{"formula": "Fe2O3 (0001) [R-3c] on AlPO4 (0001) [P3_121]", "xc": "r²SCAN+rVV10", "shortest interatomic distance across the interface [Å]": 1.74, "dipole-induced potential shift at the interface [eV]": -3.86}
{"formula": "TiAl (110) [P4/mmm] on Ga2Se3 (010) [Cc]", "xc": "r²SCAN+rVV10", "shortest interatomic distance across the interface [Å]": 2.54, "dipole-induced potential shift at the interface [eV]": -0.33}
{"formula": "SiO2 (100) [P4_12_12] on Si (111) [Fd-3m], lattice match 2", "xc": "r²SCAN+rVV10", "shortest interatomic distance across the interface [Å]": 1.66}
{"formula": "Pm (0001) [P6_3/mmc] on ScAl3N4 (010) [Cm] [wurtzite (11-20)]", "xc": "r²SCAN+rVV10", "shortest interatomic distance across the interface [Å]": 2.26, "dipole-induced potential shift at the interface [eV]": 0.27}
{"formula": "P63/mmc PdTe(10-10) on Pnma SrY2O4(001)", "xc": "r²SCAN+rVV10", "shortest interatomic distance across the interface [Å]": 2.08, "dipole-induced potential shift at the interface [eV]": 1.19}
{"formula": "Cd (10-11) [P6_3/mmc] on CdS (110) [F-43m]", "xc": "r²SCAN+rVV10", "shortest interatomic distance across the interface [Å]": 2.64, "dipole-induced potential shift at the interface [eV]": -0.720}
{"formula": "VB (001) [Cmcm] on AgLaOS (102) [P4/nmm]", "xc": "r²SCAN+rVV10", "shortest interatomic distance across the interface [Å]": 1.89, "dipole-induced potential shift at the interface [eV]": 1.10}
{"formula": "BiVO4 (010) [Pbcn] on SiO2 (10-10) [P3_221]", "xc": "r²SCAN+rVV10", "shortest interatomic distance across the interface [Å]": 1.67}
{"formula": "Pnma HfSi(110) on I-42m Cu2HgGeS4(110)", "xc": "r²SCAN+rVV10", "shortest interatomic distance across the interface [Å]": 2.21, "dipole-induced potential shift at the interface [eV]": -1.71}
{"formula": "Al (111) [Fm-3m] on Cu2HgSiS4 (010) [Pmn2_1]", "xc": "r²SCAN+rVV10", "shortest interatomic distance across the interface [Å]": 2.44, "dipole-induced potential shift at the interface [eV]": -0.406}
{"formula": "Pt3Te4 (0001) [R-3m] on Zr5Al3C (0001) [P6_3/mcm]", "xc": "r²SCAN+rVV10", "shortest interatomic distance across the interface [Å]": 2.73}
{"formula": "GaSb (100) [F-43m] on Si (100) [Fd-3m]", "xc": "r²SCAN+rVV10", "shortest interatomic distance across the interface [Å]": 2.44}
{"formula": "MoSi2 (001) [I4/mmm] on SiO2 (01-11) [P3_221]", "xc": "r²SCAN+rVV10", "shortest interatomic distance across the interface [Å]": 1.65}
{"formula": "Ir2Si (010) [Pnma] on CdZnTe2 (100) [P-4m2] [zincblende (110)]", "xc": "r²SCAN+rVV10", "shortest interatomic distance across the interface [Å]": 2.49, "dipole-induced potential shift at the interface [eV]": 0.99}
{"formula": "LaBi (100) [Fm-3m] on WSe2 (0001) [P6_3/mmc]", "xc": "r²SCAN+rVV10", "shortest interatomic distance across the interface [Å]": 3.40, "dipole-induced potential shift at the interface [eV]": -0.16}
{"formula": "MgB2 (0001) [P6/mmm] on InGaN2 (100) [Pmc2_1] [wurtzite (11-20)]", "xc": "r²SCAN+rVV10", "shortest interatomic distance across the interface [Å]": 1.57, "dipole-induced potential shift at the interface [eV]": 1.35}